DFT results

AM05 predicts that orthorhombic HgZnCdMgS₄ in Pmm2, No. 25 has an energy of formation of -0.7 eV per atom.

MACE-MPA-0 (machine-learned potential) gives cubic ordered Sr₀.₇₅Ca₀.₂₅O in Pm3̄m, No. 221 an energy of formation of -2.9 eV per atom.

DFT (r2SCAN) gives CaPdGe in Pnma an energy of formation of -0.8 eV per atom.

DFT (LDA) predicts that HfPdNiGa in F-43m has an energy of formation of -0.7 eV per atom.

DFT (r2SCAN) gives monoclinic In₂Sr₃Ba₂ in C2/m, No. 12 an energy of formation of -0.3 eV per atom.

r²SCAN+rVV10 predicts that MoNSeO7 in P1 has an energy of formation of -1.1 eV per atom.

DFT (r2SCAN) gives orthorhombic Fe₃MgB₄ in Cmcm, No. 63 an energy of formation of -0.1 eV per atom.

DFT (PBEsol) gives Ni5Ga3 in Cmmm an energy of formation of -0.4 eV per atom.

r²SCAN+rVV10 predicts that tetragonal Nb₂S in P4/nmm, No. 129 has an energy of formation of -0.8 eV per atom.

WC predicts that Na2Li2BaP2 in R-3m has an energy of formation of -0.7 eV per atom.

DFT (r2SCAN) predicts that Ba2Zn2SbAsF2 in P4mm has an energy of formation of -2.1 eV per atom.

DFT (r2SCAN) gives ScRe2B4 in Immm an energy of formation of -0.5 eV per atom.

PET-MAD-S 1.6 (machine-learned potential) predicts that monoclinic Bi₂Ir₂SeS in P2₁, No. 4 has an energy of formation of -0.3 eV per atom.

DFT (r2SCAN) predicts that monoclinic ScAc₂ErO₆ in P2₁/c, No. 14 has an energy of formation of -3.8 eV per atom.

r²SCAN+U predicts that monoclinic TiCaP₂O₆ in P2₁, No. 4 has an energy of formation of -2.8 eV per atom.

DFT (r2SCAN) gives orthorhombic Rh₄Sc₃Sb₃ in Imm2, No. 44 an energy of formation of -1.0 eV per atom.